Calculated properties

r2SCAN predicts that rhombohedral BiTlSe2 in R-3m, rhombohedral has a volume of the conventional unit cell (hexagonal axes, Z = 3) of 361.9 Å³ and a volume per atom of 30.16 Å³.

LDA gives monoclinic AuAlS2 in C2, monoclinic a unit cell volume (16 atoms) of 326.0 Å³.

r2SCAN predicts that scheelite-type YTaO4 has a cell volume of 296.8 Å³ and a number of atoms in the cell of 24.

EAM (force field) gives cubic NiAl2 in Fm-3m, cubic a conventional cell volume (Z = 4) of 179.3 Å³.

r2SCAN predicts that tetragonal Y3CuO in P4/mbm, tetragonal has a unit cell volume of 204.3 Å³ and a number of formula units Z of 2.

PBEsol predicts that tetragonal MgCdS2 in P4/mmm, tetragonal has a volume of the conventional unit cell of 74.97 Å³ and a number of formula units Z of 1.

SevenNet-0 (machine-learned potential) predicts that trigonal Ga2PSb in P3m1, trigonal has a volume of the conventional unit cell of 99.50 Å³ and a number of formula units Z of 1.

PBEsol gives CaCuSn in P-62m a conventional cell volume of 189.5 Å³, a number of atoms in the cell of 9 and a volume per atom of 21.06 Å³.

MACE-MPA-0+D3(BJ) (machine-learned potential) predicts that NiAs-type MgSe in P6_3/mmc, hexagonal has a unit cell volume of 80.56 Å³ and a number of formula units Z of 2.

r²SCAN+D3(BJ)-ATM predicts that tetragonal Cd2SnSiAs4 in I-4, tetragonal has a cell volume (16 atoms) of 412.4 Å³.

MACE-MPA-0 (machine-learned potential) predicts that cubic NbO2 in Pa-3, cubic has a cell volume of 134.8 Å³ and a number of formula units Z of 4.

AM05 predicts that tetragonal Ga2Se5 in I4/m, tetragonal has a unit-cell volume (Z = 2) of 348.0 Å³.

SevenNet-l3i5 (machine-learned potential) predicts that monoclinic FePd4Ni4 in C2/m, monoclinic has a cell volume of 234.6 Å³, a number of formula units Z of 2 and a volume per atom of 13.03 Å³.

PBEsol gives rhombohedral Sb3As in R-3m, rhombohedral a cell volume V (hexagonal axes) of 669.3 Å³ and a number of atoms in the cell of 24.

LDA predicts that hexagonal Rh3Ni in P-6m2, hexagonal has a unit cell volume of 50.39 Å³, a number of formula units Z of 1 and a volume per atom of 12.60 Å³.

HSE06 gives Mg3SnSe4 in P4/mmm a cell volume V of 179.7 Å³ and a number of atoms in the cell of 8.

optB88-vdW gives tetragonal ScRhIr2 in P4/mmm, tetragonal a cell volume of 61.08 Å³, a number of formula units Z of 1 and a volume per atom of 15.27 Å³.

MACE-MPA-0 (machine-learned potential) predicts that monoclinic Hf2Zr3N5 in C2/m, monoclinic has a unit cell volume of 240.1 Å³, a number of formula units Z of 2 and a volume per atom of 12.01 Å³.

r²SCAN+rVV10 predicts that monoclinic Zr2OSe3 in P2_1/m, monoclinic has a unit cell volume of 1039 Å³ and a number of atoms in the cell of 48.

HSE12 gives hexagonal Hf4InAl in P-6m2, hexagonal a cell volume of 125.3 Å³ and a number of atoms in the cell of 6.

HISS gives CrFePd8Au2 in Fmmm (remark: not the ground state) a volume of the conventional unit cell (48 atoms) of 743.9 Å³.

PBEsol gives orthorhombic Cd4Fe4CO in Pmmm, orthorhombic a unit cell volume of 153.6 Å³ and a number of atoms in the cell of 10.

r²SCAN+rVV10 gives monoclinic Ca4Sb2O in P2_1/m, monoclinic a volume of the conventional unit cell of 386.3 Å³ and a number of formula units Z of 2.

PBEsol predicts that rock-salt LaAs in Fm-3m has a volume of the conventional unit cell of 228.5 Å³ and a number of formula units Z of 4.

HSE06 predicts that Sc2O3 in Pna21 has a unit cell volume of 491.6 Å³ and a number of atoms in the cell of 40.

r2SCAN predicts that rhombohedral MgNb2N4 in R-3m, rhombohedral has a unit cell volume (hexagonal axes, Z = 3) of 219.4 Å³.

PBEsol predicts that Ba2RuPbS6 in P4/mmm has a conventional cell volume (10 atoms) of 243.9 Å³.

r²SCAN+rVV10 predicts that hexagonal KYI3 in P6_3, hexagonal has a volume of the conventional unit cell of 408.8 Å³ and a number of formula units Z of 2.

PBE predicts that tetragonal Ba2CaScSi2 in P-4m2, tetragonal has a cell volume (Z = 1) of 188.1 Å³.

r2SCAN gives trigonal Li12Mg3Zr6N14 in P-3, trigonal a volume of the unit cell (35 atoms) of 360.9 Å³.

LDA predicts that monoclinic Ga4N3F3 in C2, monoclinic has a conventional cell volume (20 atoms) of 211.0 Å³.

r²SCAN+U gives monoclinic Na2CrSiO4(CO3) in P2_1/m, monoclinic a unit cell volume (24 atoms) of 291.6 Å³ and a volume per atom of 12.15 Å³.